{"compound": "monoclinic Be2MgBr6", "space_group": "C2/c", "method": "r²SCAN+rVV10 shifted to the HSE06 gap", "refractive index (589 nm, 56° from c)": 1.83, "b-axis refractive index at 589 nm": 1.83, "n (λ = 589 nm, E at 32° to a)": 1.85}
{"compound": "CsK3Na2Sb2", "space_group": "P3m1", "method": "r²SCAN+rVV10 shifted to the HSE06 gap", "n_⊥c (λ = 589 nm)": 3.61, "n (E ∥ c, λ = 589 nm)": 3.28}
{"compound": "triclinic Fe2AgBr6Cl2", "space_group": "P-1", "method": "r²SCAN+U+rVV10 shifted to the HSE06 gap", "n (λ = 589 nm, E at 25° to a)": 2.04, "n(589 nm) at 15° from the b axis": 2.17, "refractive index (589 nm, 29° from c)": 2.32}
{"compound": "NiW3(PO4)6", "space_group": "P1", "method": "r²SCAN+U shifted to the HSE06 gap", "n(589 nm) at 60° from the b axis": 1.95, "refractive index (589 nm, 45° from c)": 1.98, "n (λ = 589 nm, E at 34° to a)": 2.05}
{"compound": "monoclinic ReLi3H8", "space_group": "Cm", "method": "r²SCAN shifted to the HSE06 gap", "n (λ = 589 nm, E at 17° to a)": 1.93, "refractive index (589 nm, 21° from c)": 1.96, "b-axis refractive index at 589 nm": 1.97}
{"compound": "LiBiNiF6", "space_group": "P42nm", "method": "r²SCAN+U shifted to the HSE06 gap", "n_⊥c (λ = 589 nm)": 1.64, "n (E ∥ c, λ = 589 nm)": 1.67}
{"compound": "Li2MnI5", "space_group": "Cm", "method": "r²SCAN+U+rVV10 shifted to the HSE06 gap", "n(589 nm) at 8° from the b axis": 1.44, "RI at 589 nm (almost normal to the bc plane)": 1.48, "n (E ∥ c, λ = 589 nm)": 1.96}
{"compound": "triclinic C12H13N3S", "space_group": "P-1", "method": "r²SCAN+rVV10 shifted to the HSE06 gap", "RI (λ = 589 nm, close to the ac-plane normal)": 1.60, "n (λ = 589 nm, E at 5° to a)": 1.91, "refractive index (589 nm, 4° from c)": 2.16}
{"compound": "hexagonal In3PO4", "space_group": "P63", "method": "r²SCAN shifted to the HSE06 gap", "n_⊥c (λ = 589 nm)": 2.81, "n (E ∥ c, λ = 589 nm)": 4.29}
{"compound": "monoclinic BiSnSr2As", "space_group": "P21/m", "method": "r²SCAN+rVV10 shifted to the HSE06 gap", "n (λ = 589 nm, E at 33° to a)": 3.58, "b-axis refractive index at 589 nm": 4.77, "refractive index (589 nm, 17° from c)": 4.68}
{"compound": "tetragonal ordered Mg0.5Cd0.5SnAs2", "space_group": "I-4", "method": "r²SCAN+rVV10 shifted to the HSE06 gap", "n_⊥c (λ = 589 nm)": 4.11, "n (E ∥ c, λ = 589 nm)": 4.30}
{"compound": "monoclinic CeCaK2Te4", "space_group": "P2/m", "method": "r²SCAN+rVV10 shifted to the HSE06 gap", "refractive index (589 nm, 29° from c)": 2.81, "b-axis refractive index at 589 nm": 3.49, "n (λ = 589 nm, E at 11° to a)": 3.86}
{"compound": "orthorhombic MnZnBaSe3", "space_group": "Cmcm", "method": "r²SCAN+rVV10 shifted to the HSE06 gap", "refractive index at 589 nm for light polarized along a": 2.66, "b-axis refractive index at 589 nm": 2.61, "n (E ∥ c, λ = 589 nm)": 2.68}
{"compound": "tetragonal PuPaGe2O8", "space_group": "I-4m2", "method": "r²SCAN shifted to the HSE06 gap", "n_⊥c (λ = 589 nm)": 2.34, "n (E ∥ c, λ = 589 nm)": 2.48}
{"compound": "triclinic C13H16N2S", "space_group": "P-1", "method": "r²SCAN+rVV10 shifted to the HSE06 gap", "refractive index (589 nm, 36° from c)": 1.71, "n (λ = 589 nm, E at 36° to a)": 1.74, "n(589 nm) at 23° from the b axis": 1.93}
{"compound": "orthorhombic CaGeS2", "space_group": "Pmc21", "method": "r²SCAN shifted to the HSE06 gap", "refractive index at 589 nm for light polarized along a": 3.99, "b-axis refractive index at 589 nm": 3.09, "n (E ∥ c, λ = 589 nm)": 3.10}